formula & symmetry & method & 3d-projected local density of states at the Fermi level per eV per scandium atom & 3d-projected local density of states at the Fermi level per eV per manganese atom & 3p-projected local density of states at the Fermi level per eV per phosphorus atom \\
\hline
hexagonal ScMnP & #189 & r²SCAN & 0.39 & 0.43 & 0.065 \\